Computed values

According to PBEsol+D3, a (110)-oriented surface of Ga$_{2}$GeS in I$\bar{4}$2d (7.9 Å thin film) (remark: doubtful: it includes the strain energy of another functional's geometry) has a γ$_{surf}$ of 0.82 J/m². At the PBEsol level, LiTiPtTl in F-43m shows a heat of formation of -0.47 eV/atom. At the PBEsol level, AgScLa$_{2}$ in P4mm shows a calculated bandgap of 0.00 eV. At the r²SCAN-L level, AlCu$_{2}$Rh in P4/mmm (remark: doubtful: it includes the strain energy of another functional's geometry) shows a heat of formation of -0.43 eV/atom. At the r²SCAN+rVV10 with HSE06 band edges level, a native Cd interstitial (Cd$_{\mathrm{i}}$) in Cd$_{2}$HgS$_{3}$ in Cc (remark: further charges may be stable) shows a transition level ε(+2/+1) measured from the VBM of 1.48 eV, a transition level ε(+2/+1) measured down from the CBM of 0.05 eV, a transition level ε(+1/0) measured from the VBM of 1.51 eV and a transition level ε(+1/0) measured down from the CBM of 0.01 eV. According to r²SCAN+rVV10 with HSE06 band edges, an I vacancy (V$_{\mathrm{I}}$) in K$_{2}$Rb$_{2}$OI$_{2}$ in I4/mmm has a transition level ε(+1/0) measured from the VBM of 1.09 eV, a transition level ε(+1/0) measured down from the CBM of 1.35 eV, a transition level ε(0/−1) measured from the VBM of 2.35 eV and a transition level ε(0/−1) measured down from the CBM of 0.09 eV. According to r²SCAN+U, MnCoBi$_{2}$O$_{6}$ in C2/c has a volume of 11.9 Å³ per atom. According to HSE06, Sn on Ba's site in cubic BaSnO3 in Pm-3m (remark: further charges may be stable) has a transition level ε(+2/0) measured from the VBM of 1.47 eV and a transition level ε(+2/0) measured down from the CBM of 1.04 eV.